DFT results

* tetragonal Ba2Pt4Bi3Sb (space group P-4m2): r2SCAN+rVV10 imaginary part of the dielectric constant due to interband transitions at 3 eV 9.5, imaginary part of the dielectric constant due to interband transitions at 5 eV 8.3
* MnGe2 (space group I4/mcm): r2SCAN imaginary part of the dielectric constant due to interband transitions at 3 eV 25, imaginary part of the dielectric constant due to interband transitions at 5 eV 13
* GdPt3 (space group Pm-3m): r2SCAN imaginary part of the dielectric constant due to interband transitions at 3 eV 17, imaginary part of the dielectric constant due to interband transitions at 5 eV 11
* tetragonal YPt9Sn2 (space group P4/mmm): r2SCAN imaginary part of the dielectric constant due to interband transitions at 0.5 eV 20, imaginary part of the dielectric constant due to interband transitions at 0.75 eV 25, imaginary part of the dielectric constant due to interband transitions at 1 eV 30, imaginary part of the dielectric constant due to interband transitions at 1.25 eV 37, imaginary part of the dielectric constant due to interband transitions at 1.5 eV 33, imaginary part of the dielectric constant due to interband transitions at 2 eV 33
* rhombohedral YMg2Ag4Zn (space group R-3m): r2SCAN imaginary part of the dielectric constant due to interband transitions at 0.5 eV 98, imaginary part of the dielectric constant due to interband transitions at 0.75 eV 50, imaginary part of the dielectric constant due to interband transitions at 1 eV 34, imaginary part of the dielectric constant due to interband transitions at 1.25 eV 24, imaginary part of the dielectric constant due to interband transitions at 1.5 eV 14, imaginary part of the dielectric constant due to interband transitions at 2 eV 9.9
* orthorhombic Y6PtCu2 (space group Immm): r2SCAN imaginary part of the dielectric constant due to interband transitions at 3 eV 6.8, imaginary part of the dielectric constant due to interband transitions at 5 eV 6.2
* orthorhombic Y3Cu4Ge4 (space group Immm): r2SCAN imaginary part of the dielectric constant due to interband transitions at 3 eV 12, imaginary part of the dielectric constant due to interband transitions at 5 eV 9.5
* SnGeS2 (space group Pmm2): r2SCAN imaginary part of the dielectric constant due to interband transitions at 0.5 eV 6.1, imaginary part of the dielectric constant due to interband transitions at 0.75 eV 5.0, imaginary part of the dielectric constant due to interband transitions at 1 eV 5.8, imaginary part of the dielectric constant due to interband transitions at 1.25 eV 9.9, imaginary part of the dielectric constant due to interband transitions at 1.5 eV 14, imaginary part of the dielectric constant due to interband transitions at 2 eV 18
* AlB2-type YB2: r2SCAN imaginary part of the dielectric constant due to interband transitions at 3 eV 7.3, imaginary part of the dielectric constant due to interband transitions at 5 eV 8.5
* CaYbSbI (space group R3m): r2SCAN+rVV10 imaginary part of the dielectric constant due to interband transitions at 3 eV 5.1, imaginary part of the dielectric constant due to interband transitions at 5 eV 6.4
* tetragonal NiRu4Ga5 (space group P4/mmm): r2SCAN imaginary part of the dielectric constant due to interband transitions at 3 eV 10, imaginary part of the dielectric constant due to interband transitions at 5 eV 6.5
* tetragonal Mn2TiGa (space group P4/mmm): r2SCAN imaginary part of the dielectric constant due to interband transitions at 0.5 eV 54, imaginary part of the dielectric constant due to interband transitions at 0.75 eV 50, imaginary part of the dielectric constant due to interband transitions at 1 eV 39, imaginary part of the dielectric constant due to interband transitions at 1.25 eV 34, imaginary part of the dielectric constant due to interband transitions at 1.5 eV 28, imaginary part of the dielectric constant due to interband transitions at 2 eV 23
* rhombohedral ZrNi3 (space group R-3m): r2SCAN imaginary part of the dielectric constant due to interband transitions at 0.5 eV 11, imaginary part of the dielectric constant due to interband transitions at 0.75 eV 25, imaginary part of the dielectric constant due to interband transitions at 1 eV 28, imaginary part of the dielectric constant due to interband transitions at 1.25 eV 40, imaginary part of the dielectric constant due to interband transitions at 1.5 eV 41, imaginary part of the dielectric constant due to interband transitions at 2 eV 35
* tetragonal YRh4ZnAl2 (space group P4/mmm): r2SCAN imaginary part of the dielectric constant due to interband transitions at 3 eV 14, imaginary part of the dielectric constant due to interband transitions at 5 eV 8.8
* orthorhombic Sc5Pt6In (space group Immm): r2SCAN imaginary part of the dielectric constant due to interband transitions at 0.5 eV 124, imaginary part of the dielectric constant due to interband transitions at 0.75 eV 58, imaginary part of the dielectric constant due to interband transitions at 1 eV 29, imaginary part of the dielectric constant due to interband transitions at 1.25 eV 15, imaginary part of the dielectric constant due to interband transitions at 1.5 eV 10, imaginary part of the dielectric constant due to interband transitions at 2 eV 7.3
* tetragonal Sr2Pd3Ge4Si (space group P-4m2): r2SCAN imaginary part of the dielectric constant due to interband transitions at 3 eV 9.1, imaginary part of the dielectric constant due to interband transitions at 5 eV 7.3
* rhombohedral Mg3Cu8Ge (space group R3m): r2SCAN imaginary part of the dielectric constant due to interband transitions at 3 eV 9.2, imaginary part of the dielectric constant due to interband transitions at 5 eV 5.2
* monoclinic La5AsS5 (space group C2/m): r2SCAN+rVV10 imaginary part of the dielectric constant due to interband transitions at 0.5 eV 1.5, imaginary part of the dielectric constant due to interband transitions at 0.75 eV 6.3, imaginary part of the dielectric constant due to interband transitions at 1 eV 3.1, imaginary part of the dielectric constant due to interband transitions at 1.25 eV 1.9, imaginary part of the dielectric constant due to interband transitions at 1.5 eV 0.79, imaginary part of the dielectric constant due to interband transitions at 2 eV 0.70
* tetragonal CrRh4 (space group I4/mmm): r2SCAN imaginary part of the dielectric constant due to interband transitions at 3 eV 21, imaginary part of the dielectric constant due to interband transitions at 5 eV 4.6
* orthorhombic YNi2Al (space group Pmmn): r2SCAN imaginary part of the dielectric constant due to interband transitions at 3 eV 9.6, imaginary part of the dielectric constant due to interband transitions at 5 eV 5.5
* rhombohedral SrLa2Ni (space group R3m): r2SCAN imaginary part of the dielectric constant due to interband transitions at 3 eV 9.1, imaginary part of the dielectric constant due to interband transitions at 5 eV 2.6
* Pd2Pt7CuSb2 (space group Cmmm): r2SCAN imaginary part of the dielectric constant due to interband transitions at 3 eV 13, imaginary part of the dielectric constant due to interband transitions at 5 eV 6.9
* monoclinic CuAu2Te4 (space group C2/m): r2SCAN imaginary part of the dielectric constant due to interband transitions at 3 eV 11, imaginary part of the dielectric constant due to interband transitions at 5 eV 4.8
* hexagonal TbRe2 (space group P63/mmc): r2SCAN imaginary part of the dielectric constant due to interband transitions at 0.5 eV 76, imaginary part of the dielectric constant due to interband transitions at 0.75 eV 77, imaginary part of the dielectric constant due to interband transitions at 1 eV 53, imaginary part of the dielectric constant due to interband transitions at 1.25 eV 50, imaginary part of the dielectric constant due to interband transitions at 1.5 eV 39, imaginary part of the dielectric constant due to interband transitions at 2 eV 27
* orthorhombic La2PtAg3 (space group Pmm2): r2SCAN imaginary part of the dielectric constant due to interband transitions at 0.5 eV 55, imaginary part of the dielectric constant due to interband transitions at 0.75 eV 50, imaginary part of the dielectric constant due to interband transitions at 1 eV 35, imaginary part of the dielectric constant due to interband transitions at 1.25 eV 26, imaginary part of the dielectric constant due to interband transitions at 1.5 eV 17, imaginary part of the dielectric constant due to interband transitions at 2 eV 9.8
* tetragonal MoNi9Si2 (space group P4/mmm): r2SCAN imaginary part of the dielectric constant due to interband transitions at 0.5 eV 54, imaginary part of the dielectric constant due to interband transitions at 0.75 eV 58, imaginary part of the dielectric constant due to interband transitions at 1 eV 49, imaginary part of the dielectric constant due to interband transitions at 1.25 eV 55, imaginary part of the dielectric constant due to interband transitions at 1.5 eV 51, imaginary part of the dielectric constant due to interband transitions at 2 eV 31
* Ti5Ru6As (space group Immm): r2SCAN imaginary part of the dielectric constant due to interband transitions at 0.5 eV 24, imaginary part of the dielectric constant due to interband transitions at 0.75 eV 15, imaginary part of the dielectric constant due to interband transitions at 1 eV 16, imaginary part of the dielectric constant due to interband transitions at 1.25 eV 20, imaginary part of the dielectric constant due to interband transitions at 1.5 eV 37, imaginary part of the dielectric constant due to interband transitions at 2 eV 33
* HfRuGa (space group P-62m): r2SCAN imaginary part of the dielectric constant due to interband transitions at 3 eV 19, imaginary part of the dielectric constant due to interband transitions at 5 eV 10
* monoclinic La2AuZn2 (space group C2/m): r2SCAN imaginary part of the dielectric constant due to interband transitions at 3 eV 7.3, imaginary part of the dielectric constant due to interband transitions at 5 eV 6.3
* trigonal BiRhTiO6 (space group P312): r2SCAN imaginary part of the dielectric constant due to interband transitions at 0.5 eV 25, imaginary part of the dielectric constant due to interband transitions at 0.75 eV 29, imaginary part of the dielectric constant due to interband transitions at 1 eV 24, imaginary part of the dielectric constant due to interband transitions at 1.25 eV 9.5, imaginary part of the dielectric constant due to interband transitions at 1.5 eV 2.3, imaginary part of the dielectric constant due to interband transitions at 2 eV 1.5
* tetragonal Cu2AsO4 (space group I41/amd): r2SCAN+U imaginary part of the dielectric constant due to interband transitions at 3 eV 1.2, imaginary part of the dielectric constant due to interband transitions at 5 eV 2.9
* V2MnB2 (space group Immm): r2SCAN imaginary part of the dielectric constant due to interband transitions at 0.5 eV 73, imaginary part of the dielectric constant due to interband transitions at 0.75 eV 63, imaginary part of the dielectric constant due to interband transitions at 1 eV 43, imaginary part of the dielectric constant due to interband transitions at 1.25 eV 38, imaginary part of the dielectric constant due to interband transitions at 1.5 eV 36, imaginary part of the dielectric constant due to interband transitions at 2 eV 21